{"formula": "ScCrCl6", "sg": "C2", "xc": "hybrid DFT (HSE06)", "largest absolute integrated magnetization in any Cr atomic sphere [μ_B]": 2.76}
{"formula": "CuAu6Al2", "sg": "Fmmm, No. 69", "xc": "DFT (r2SCAN)", "Drude plasma energy ħΩ_p [eV]": 7.69, "Fermi-surface rms average of vF [×10⁵ m/s]": 11.6, "figure of merit ρ0λ [×10⁻¹⁶ Ω m²]": 9.96, "smallest intraband plasma frequency [eV]": 7.64, "max. plasma freq. [eV]": 7.74, "ρ0λ along the best axis [×10⁻¹⁶ Ω m²]": 9.67}
{"formula": "Ba4TeSe3", "sg": "Pmmm, No. 47", "case": "positive charge carriers (holes)", "xc": "HSE06+SOC", "Seebeck coefficient α for a doping density of 1e+18/cm³ at 900 K [μV/K]": 686, "Seebeck coefficient α for a doping density of 1e+19/cm³ at 900 K [μV/K]": 489, "Seebeck coefficient α for a doping density of 1e+20/cm³ at 900 K [μV/K]": 296, "Seebeck coefficient α for a doping density of 1e+21/cm³ at 900 K [μV/K]": 127}
{"formula": "Mg3Al14O24", "sg": "Cm, No. 8", "case": "N dopant on an O site (N_O), Wyckoff 2a (0.92, 0, 0.3), at the chemical potential limit that most favors the defect", "xc": "r2SCAN with HSE06 band edges", "formation energy E_f of the defect with charge +1 for a Fermi level at the top of the valence band [eV]": 3.54, "formation energy E_f of the defect with charge 0 for a Fermi level at the top of the valence band [eV]": 2.69, "formation energy E_f of the defect with charge -1 for a Fermi level at the top of the valence band [eV]": 4.42}
{"formula": "Ca2MgRhO6", "sg": "R-3", "case": "on the lattice of Sr2MgRhO6", "xc": "DFT (PBEsol)", "DOS near EF (about ±0.2 eV) [states/eV per atom]": 0.425, "spin polarization near the Fermi level [%]": 0.83, "maximum local spin moment [μ_B]": 1.178}
{"formula": "anatase (TiO2)", "case": "F–N defect pair (F_O–N_O)", "xc": "DFT (r2SCAN)", "remark": "F_O–N_O(+6) has rearranged away from the named sites; F_O–N_O(+6) may not be converged", "binding energy of the complex (F_O (q = +1) + N_O (q = +5) ⇌ (F_O–N_O) (q = +6), positive if bound) [eV]": -0.17}
{"formula": "Ba2SrZn6", "sg": "P6/mmm, No. 191", "xc": "DFT (r2SCAN)", "Drude plasma energy ħΩ_p [eV]": 4.21, "Fermi-surface rms average of vF [×10⁵ m/s]": 5.16, "figure of merit ρ0λ [×10⁻¹⁶ Ω m²]": 16.1, "smallest intraband plasma frequency [eV]": 4.10, "max. plasma freq. [eV]": 4.42, "ρ0λ along the best axis [×10⁻¹⁶ Ω m²]": 12.8}
{"formula": "Na4SnO3", "sg": "Cc, No. 9", "case": "CB electrons", "xc": "HSE06+SOC", "Seebeck coefficient α for a doping density of 1e+18/cm³ at 300 K [μV/K]": -576, "Seebeck coefficient α for a doping density of 1e+19/cm³ at 300 K [μV/K]": -378, "Seebeck coefficient α for a doping density of 1e+20/cm³ at 300 K [μV/K]": -181, "Seebeck coefficient α for a doping density of 1e+21/cm³ at 300 K [μV/K]": -38}
{"formula": "C6H26As2Mn3N8S6", "sg": "P-1", "xc": "r2SCAN+rVV10 and HSE06", "band center of the strongest IR absorption [1/cm]": 3340, "intensity of the strongest IR band [km/mol]": 3146, "IR intensity summed over all modes [km/mol]": 14213, "maximum polar-mode LO frequency ωLO [1/cm]": 3458}
{"formula": "K2Zn3AlF12", "sg": "R-3m, No. 166", "xc": "DFT (r2SCAN)", "heat of formation [eV atom⁻¹]": -2.86}
{"formula": "Li4SnSe4", "sg": "Pnma, No. 62", "xc": "r2SCAN+rVV10", "B0 [GPa]": 30}
{"formula": "Y5Ni2Bi", "sg": "I4/mcm, No. 140", "xc": "PBEsol+DMFT at 600 K with a fixed double counting, paramagnetic", "PM-state E_gap (DMFT) [eV]": 0.0, "DMFT mass enhancement": 1.04, "Sommerfeld constant per formula unit calculated within DMFT [mJ/(mol K²)]": 19.0, "maximum DMFT instantaneous local moment √⟨m_z²⟩ [μ_B]": 1.02, "max. long-lived local moment mz (DMFT, PM phase) [μ_B]": 0.04}